r2SCAN meta-GGA run on olivine LiMgAsO4, (010) face, terminated by a half layer of Li over O, from the bulk band edges finished: surface electron affinity = 2.80 eV
r2SCAN+D4 run on Ruddlesden-Popper Rb3Cd2Cl7, (100) face, 7.8 Å slab finished: surface electron affinity = 3.09 eV
HSE06 hybrid DFT run on KMnVF6 (P312, No. 149), (11-20) face, 5.5 Å slab finished: surface electron affinity = 2.11 eV
HSE06 hybrid DFT run on BaSn3O4 (P-62c, No. 190), (10-10) face, terminated by Sn over BaO, from the bulk band edges finished: surface electron affinity = 2.24 eV
HISS run on K2AgAuS2 (C2/m, No. 12), (010) face, 6.3 Å slab finished: surface electron affinity = 2.18 eV
HISS run on LuScS2Br2 (Pmm2, No. 25), 2D form, 1 monolayer finished: surface electron affinity = 4.00 eV
HSE06 hybrid DFT run on huntite-type SmFe3(BO3)4, (11-23) face, terminated by O over 2 O and B, from the bulk band edges (remark: 4f levels left out) finished: surface electron affinity = 3.94 eV
HSE12 run on Mo2SSeTe2, Bi-on-Se substitution (BiSe) in a sheet, on 1 of 6 sublattice sites (remark: doubtful) finished: electron affinity = 4.83 eV
r2SCAN meta-GGA run on AgZn2GaSe4 (I-42m, No. 121), (110) face, terminated by AgGaSe2 over Se, from the bulk band edges finished: surface electron affinity = 4.45 eV
r2SCAN meta-GGA run on Sc2GeS4 (Pnma), (100) surface, ending in S over Ge, from the bulk band edges finished: surface electron affinity = 4.03 eV
DFT-LDA run on RbSrSb (P4/nmm, No. 129), (100) face, 5.6 Å slab finished: surface electron affinity = 1.99 eV
r2SCAN+U run on Ba2YFe3O8 (P4/mmm, No. 123), (101) face, terminated by O over YFeO, from the bulk band edges finished: surface electron affinity = 2.95 eV
HSE06 hybrid DFT run on Sn7GeO16 (Immm, No. 71), (110) face, terminated by 4 O over Sn3Ge, from the bulk band edges finished: surface electron affinity = 6.37 eV
r2SCAN meta-GGA run on Lu2Ti2O7 (C2/m, No. 12), (110) face, terminated by O over O and Lu, from the bulk band edges finished: surface electron affinity = 3.30 eV
r2SCAN meta-GGA run on K2(OH)Br (P21/m, No. 11), (012) face, terminated by H (out of KHBr) over O, K, KBr (out of KHBr) and KHBr, from the bulk band edges finished: surface electron affinity = 1.02 eV
r2SCAN meta-GGA run on BaSrAg2Se2F2 (P4mm, No. 99), (100) face, terminated by BaAgSeF over SrAgSeF, from the bulk band edges finished: surface electron affinity = 2.29 eV
HSE06 hybrid DFT run on AgAlO2 (Pna21), (100) surface, ending in O over AgAl, from the bulk band edges finished: surface electron affinity = 4.49 eV
r2SCAN meta-GGA run on La5O2NS4 (C2/m, No. 12), (010) face, terminated by La5O2NS4 over La5O2NS4, from the bulk band edges finished: surface electron affinity = 2.34 eV
r2SCAN+rVV10 run on Ag2InGaTe2Se2 (C2, No. 5), (11-1) face, terminated by Te over Ga, from the bulk band edges finished: surface electron affinity = 4.80 eV
TASK run on rock-salt SrS (Fm-3m), (110) surface, 8.4 Å film finished: surface electron affinity = 0.36 eV
HSE06 hybrid DFT run on KErTe2 (R-3m, No. 166), (10-11) face, terminated by a half layer of K over Te, from the bulk band edges (remark: 4f levels left out) finished: surface electron affinity = 2.62 eV
HSE06+D3(BJ) run on Zr3VS8 (R-3m, No. 166), 2D form, 2 layers thick (remark: doubtful) finished: surface electron affinity = 5.79 eV
r2SCAN meta-GGA run on CoCr2Se4 (C2/m, No. 12), (110) face, terminated by Se over Cr, from the bulk band edges finished: surface electron affinity = 5.08 eV
r2SCAN meta-GGA run on TlBaVO4 (Pnma, No. 62), (101) face, terminated by 2 O over Tl, from the bulk band edges finished: surface electron affinity = 2.21 eV